Calculated properties

Formula & Space group & Method & Result \\
\hline
orthorhombic La₂SrTe₃ & Immm, #71 & r²SCAN+rVV10 & size of the La NMR quadrupolar coupling CQ 4.84 MHz; frequency of the uppermost La NQR line 1.02 MHz \\
triclinic C₁₃H₉BrO & P1̄, #2 & r²SCAN+rVV10 & size of the Br NMR quadrupolar coupling CQ 541 MHz; frequency of the uppermost Br NQR line 272 MHz \\